With PBE+D3(BJ), we obtain for TiSnS2Se2 (C2/m) a conventional cell volume (12 atoms) of 265.0 Å³ and a volume per atom of 22.09 Å³.
With r2SCAN+rVV10, we obtain for AcSe (Fm-3m) a conventional cell volume of 248.7 Å³, a number of atoms in the cell of 8 and a volume per atom of 31.09 Å³.
Calculations on La3SbO4Cl4 (P4mm) with r2SCAN+D3 yield a conventional cell volume of 227.0 Å³ and a number of atoms in the cell of 12.
Calculations on MoReSe4 (Cm) with PBE+D3(BJ) yield a conventional cell volume (12 atoms) of 234.8 Å³.
With SevenNet-l3i5+D3(BJ) (machine-learned potential), we obtain for CsNaH2O2 (Pm) a conventional cell volume (6 atoms) of 108.0 Å³.
With DFT (r2SCAN), we obtain for YScAu6 (C2/m) a conventional cell volume (16 atoms) of 303.2 Å³.
Calculations on FeNi3S4 (P-43m) with DFT (LDA) yield a conventional cell volume of 121.8 Å³, a number of formula units Z of 1 and a volume per atom of 15.23 Å³.
With hybrid DFT (HSE06), we obtain for Mg2SnF6 (C2) a conventional cell volume of 261.4 Å³ and a number of formula units Z of 2.
With MACE-MPA-0 (machine-learned potential), we obtain for Bi3SbV4O16 (P2) a conventional cell volume of 330.8 Å³ and a number of formula units Z of 1.
Calculations on LiAl2TaO6 (Pnnm) with DFT (PBEsol) yield a conventional cell volume of 196.1 Å³ and a number of formula units Z of 2.
Calculations on LaSO (Cmce) with MACE-MPA-0 (machine-learned potential) yield a conventional cell volume of 471.6 Å³ and a number of formula units Z of 8.
Calculations on Ru4NiPd3P4 (P-43m) with hybrid DFT (HSE06) yield a conventional cell volume of 164.4 Å³ and a number of atoms in the cell of 12.
With DFT (PBEsol), we obtain for In2CO (P-6m2) a conventional cell volume of 60.97 Å³ and a number of atoms in the cell of 4.
Calculations on BaPdAg2 (R-3m) with BEEF-vdW yield a conventional cell volume (hexagonal axes) of 328.7 Å³ and a number of atoms in the cell of 12.
Calculations on Cd3Bi2S2Cl8 (C2/m) with DFT (LDA) yield a conventional cell volume of 717.2 Å³ and a number of formula units Z of 2.
Calculations on Sb4SeS5 (Cm) with PBE+D3 yield a conventional cell volume of 507.9 Å³, a number of atoms in the cell of 20 and a volume per atom of 25.40 Å³.
Calculations on CuCrHfS4 (Imma) with DFT (r2SCAN) yield a conventional cell volume (Z = 4) of 522.5 Å³.
With DFT (r2SCAN), we obtain for BaSc4Au4 (P4/nmm) a conventional cell volume of 412.4 Å³, a number of formula units Z of 2 and a volume per atom of 22.91 Å³.
Calculations on Ba4Mg3Zn (P4/mmm) with rMS-RPBEl yield a conventional cell volume (8 atoms) of 326.2 Å³.
Calculations on Ca3RhBi3 (C2/m) with r2SCAN+rVV10 yield a conventional cell volume (28 atoms) of 852.6 Å³.
Calculations on YCu2Sn2 (P4/nmm) with MACE-MPA-0 (machine-learned potential) yield a conventional cell volume of 207.0 Å³, a number of atoms in the cell of 10 and a volume per atom of 20.70 Å³.
Calculations on Mg2YAg (F-43m) with optB86b-vdW yield a conventional cell volume (Z = 4) of 350.5 Å³ and a volume per atom of 21.91 Å³.
Calculations on NaFeTi3O8 (Cm) with PBE+U yield a conventional cell volume (Z = 2) of 298.7 Å³.
With BLYP, we obtain for RbAuI3 (C2/m) (remark: it relaxed far from the starting structure) a conventional cell volume of 1064 Å³ and a number of atoms in the cell of 20.
With PET-OMat-S (machine-learned potential), we obtain for Na5Sr2Bi3 (I4/mmm) a conventional cell volume of 726.8 Å³ and a number of atoms in the cell of 20.
Calculations on WAs2 (tungsten diarsenide) (C2/m) with DFT (r2SCAN) yield a conventional cell volume of 204.1 Å³ and a number of atoms in the cell of 12.
Calculations on GaInN2 (R3m) with PET-OMAD-S (machine-learned potential) yield a conventional cell volume (hexagonal axes) of 161.2 Å³, a number of atoms in the cell of 12 and a volume per atom of 13.43 Å³.
Calculations on SrLaFeReO6 (P4/mmm) with r2SCAN+U yield a conventional cell volume (20 atoms) of 248.8 Å³.
Calculations on Ta2VO6 (P42/mnm) with DFT (PBEsol) (remark: not the ground state) yield a conventional cell volume of 203.5 Å³ and a number of formula units Z of 2.
With DFT (r2SCAN), we obtain for V5O6 (C2/m) a conventional cell volume (Z = 2) of 219.8 Å³ and a volume per atom of 9.990 Å³.
With DFT (r2SCAN), we obtain for TlPN2 (Fd-3m) a conventional cell volume of 419.3 Å³ and a number of atoms in the cell of 32.
With PET-OMat-S (machine-learned potential), we obtain for Ge2Si (C2/m) a conventional cell volume of 270.5 Å³ and a number of atoms in the cell of 12.